Simulation summary

| crystal | symmetry | method | result |
|---|---|---|---|
| BaCe3S6 | P21/m | r2SCAN+rVV10 | first-neighbor distance r(Ce–S) 2.74 Å; first-neighbor distance r(Ba–S) 3.19 Å |
| InNaTe | No. 63 | r2SCAN+rVV10 | smallest indium–indium separation d<sub>min</sub> 2.81 Å; first-neighbor distance r(In–Te) 2.92 Å; first-neighbor distance r(Na–Te) 3.17 Å |
| AlMnCa<sub>2</sub>O<sub>5</sub> | No. 46 | r2SCAN+U | first-neighbor distance r(Al–O) 1.74 Å; first-neighbor distance r(Mn–O) 1.92 Å; first-neighbor distance r(Ca–O) 2.29 Å |
| ZnCuBr<sub>3</sub> | No. 12 | r2SCAN+rVV10 | first-neighbor distance r(Cu–Br) 2.34 Å; first-neighbor distance r(Zn–Br) 2.38 Å |
| Ca<sub>3</sub>AsP<sub>2</sub> | No. 189 | r2SCAN+rVV10 | smallest phosphorus–phosphorus separation d<sub>min</sub> 2.32 Å; smallest arsenic–arsenic separation d<sub>min</sub> 2.47 Å; first-neighbor distance r(Ca–P) 2.87 Å |
| BiZr<sub>2</sub>Sb<sub>2</sub> | No. 127 | r²SCAN | first-neighbor distance r(Zr–Sb) 3.03 Å; first-neighbor distance r(Zr–Bi) 3.07 Å |
| SnMgF<sub>4</sub> | No. 36 | r²SCAN | first-neighbor distance r(Mg–F) 1.90 Å; first-neighbor distance r(Sn–F) 2.11 Å |
| CsLiMoBr6 | C2 | r2SCAN+U+rVV10 | first-neighbor distance r(Mo–Br) 2.52 Å; first-neighbor distance r(Li–Br) 2.65 Å; first-neighbor distance r(Cs–Br) 3.54 Å |
| Ag<sub>2</sub>BaSiO<sub>4</sub> | No. 121 | r²SCAN | first-neighbor distance r(Si–O) 1.65 Å; first-neighbor distance r(Ag–O) 2.32 Å; first-neighbor distance r(Ba–O) 2.86 Å |
| SrCo2Zn3 | P6/mmm | r²SCAN | first-neighbor distance r(Co–Zn) 2.51 Å; first-neighbor distance r(Sr–Co) 3.20 Å |
| SnPtRh<sub>2</sub> | No. 123 | r²SCAN | first-neighbor distance r(Rh–Pt) 2.78 Å; first-neighbor distance r(Rh–Sn) 2.78 Å |
| ZrY<sub>4</sub> | No. 87 | r²SCAN | smallest yttrium–yttrium separation d<sub>min</sub> 3.46 Å; first-neighbor distance r(Y–Zr) 3.49 Å |
| C<sub>11</sub>H<sub>13</sub>CrNO<sub>5</sub>S | No. 2 | r2SCAN+rVV10 | first-neighbor distance r(N–H) 1.01 Å; first-neighbor distance r(H–C) 1.09 Å; first-neighbor distance r(C–O) 1.15 Å; first-neighbor distance r(N–C) 1.33 Å; smallest carbon–carbon separation d<sub>min</sub> 1.40 Å; first-neighbor distance r(C–S) 1.77 Å |
| Ga8CoEr2 | #123 | r²SCAN | first-neighbor distance r(Co–Ga) 2.45 Å; smallest gallium–gallium separation d<sub>min</sub> 2.55 Å; first-neighbor distance r(Er–Ga) 2.94 Å |
| K2PaCl6 | C2/m | r2SCAN+rVV10 | first-neighbor distance r(Pa–Cl) 2.64 Å; first-neighbor distance r(K–Cl) 3.11 Å |
| Y3Rh6Si5 | Pmmn | r²SCAN | first-neighbor distance r(Rh–Si) 2.34 Å; first-neighbor distance r(Y–Si) 2.88 Å; first-neighbor distance r(Y–Rh) 2.98 Å |
| W<sub>2</sub>ScYN<sub>6</sub> | No. 15 | r²SCAN | first-neighbor distance r(W–N) 1.78 Å; first-neighbor distance r(Sc–N) 2.18 Å; first-neighbor distance r(Y–N) 2.27 Å |
| Pt<sub>3</sub>Pd<sub>2</sub>Ca | No. 191 | r²SCAN | smallest platinum–platinum separation d<sub>min</sub> 2.66 Å; first-neighbor distance r(Pd–Pt) 2.69 Å; first-neighbor distance r(Ca–Pd) 3.07 Å |
| GdCu<sub>3</sub>O<sub>6</sub>H<sub>6</sub>Cl<sub>3</sub> | No. 164 | r2SCAN+U | first-neighbor distance r(O–H) 0.97 Å; first-neighbor distance r(Cu–O) 1.98 Å; first-neighbor distance r(H–Cl) 2.36 Å; first-neighbor distance r(Gd–O) 2.40 Å |
| Cs2PdNp3O12 | R-3m | r2SCAN+U | first-neighbor distance r(Np–O) 1.98 Å; first-neighbor distance r(Pd–O) 1.98 Å; first-neighbor distance r(Cs–O) 3.31 Å |
| Zr<sub>2</sub>ON<sub>2</sub> | No. 9 | r²SCAN | first-neighbor distance r(Zr–N) 2.04 Å; first-neighbor distance r(Zr–O) 2.07 Å |
| Fe<sub>3</sub>W | No. 225 | r²SCAN | smallest iron–iron separation d<sub>min</sub> 2.54 Å; first-neighbor distance r(W–Fe) 2.54 Å |
| CuPtRhHf | No. 47 | r²SCAN | first-neighbor distance r(Hf–Rh) 2.70 Å; first-neighbor distance r(Pt–Cu) 2.70 Å |
| Pb<sub>2</sub>NiP<sub>2</sub>O<sub>8</sub> | No. 14 | r2SCAN+U | first-neighbor distance r(P–O) 1.51 Å; first-neighbor distance r(Ni–O) 2.02 Å; first-neighbor distance r(Pb–O) 2.35 Å |